DFT results

| compound | space group | theory | remark | result |
|---|---|---|---|---|
| Ba₂Mg₆Si₂Ge | Cm, #8 | DFT-PBEsol | - | cell volume V 1115 Å³; number of formula units Z 4 |
| C₁₂H₂₁F₂NO₃S | P2₁, #4 | r2SCAN+rVV10 | - | unit cell volume (Z = 2) 712.8 Å³ |
| NbMoGa₁₀ | R3̄, #148 | SevenNet-0 (machine-learned potential) | - | unit-cell volume (hexagonal axes, Z = 3) 593.9 Å³; volume per atom 16.50 Å³ |
| Li₃ClF₂ | Immm, #71 | DFT (r2SCAN) | - | unit-cell volume 133.8 Å³; number of atoms in the cell 12; volume per atom 11.15 Å³ |
| Al₆As₅Sb | P4̄m2, #115 | DFT-PBEsol | - | cell volume (12 atoms) 287.0 Å³ |
| Sc₂Rh₃Pb | P4/mmm, #123 | r2SCAN+rVV10 | - | unit cell volume (6 atoms) 102.1 Å³ |
| FeCo₄Pt₆Rh | Pmm2, #25 | DFT-PBEsol | - | unit-cell volume (Z = 1) 159.3 Å³ |
| C | Fd3̄m, #227 | AM05 | - | cell volume V 44.91 Å³; number of atoms in the cell 8 |
| B1 NaCl | - | rev-vdW-DF2 | - | volume of the unit cell 177.3 Å³; number of formula units Z 4 |
| Sc₃Ag₃VTe₈ | R3̄m, #166 | DFT (r2SCAN) | - | conventional cell volume (hexagonal axes, Z = 3) 1246 Å³; volume per atom 27.68 Å³ |
| Rb₂LiIrCl₆ | I4/m, #87 | PET-MAD-S 1.6 (machine-learned potential) | doubtful | unit cell volume (Z = 2) 485.4 Å³ |
| MoRu₂Al | Fm3̄m, #225 | PET-OMAD-S (machine-learned potential) | - | volume of the unit cell 221.9 Å³; number of atoms in the cell 16; volume per atom 13.87 Å³ |
| VAsO₄ | Pnma, #62 | r2SCAN+U | - | unit cell volume (24 atoms) 282.2 Å³ |
| Sr₄CoO₅ | Pmmm, #47 | DFT (r2SCAN) | - | volume of the conventional unit cell 314.8 Å³; number of formula units Z 2; volume per atom 15.74 Å³ |
| Ca₃In₂Sn | Cmmm, #65 | DFT-PBEsol | - | unit cell volume (12 atoms) 327.8 Å³ |
| delta-Pd₂Al₃ | P3̄m1, #164 | DFT (r2SCAN) | - | cell volume V (Z = 1) 79.95 Å³ |